First-principles data

At the r2SCAN level, CuScZrS4 [Imma] shows a first-order pressure coefficient of the electronic gap of -31.2 meV/GPa, a calculated dE_g/d ln V of 2.65 eV, a calculated dE_g^dir/d ln V of 2.65 eV and a B of 84.9 GPa.
According to r2SCAN, Na3NO4 [Pbca] has an electron effective mass along the a axis of 0.53 m_0, an electron effective mass along b of 0.53 m_0 and an electron mass parallel to the c-axis of 0.55 m_0.
At the r2SCAN level, Cs2SiS3 [C2/m] shows an enthalpy of formation of -1.35 eV atom⁻¹.
According to HSE06 + spin-orbit coupling, holes in ZnSiAsP [Cc] has a maximum S²σ/τ at room temperature for abs(S) ≥ 100 μV/K of 8.8 ×10¹⁰ W/(m K² s) and a maximum S²σ/τ at 600 K for abs(S) ≥ 100 μV/K of 40 ×10¹⁰ W/(m K² s).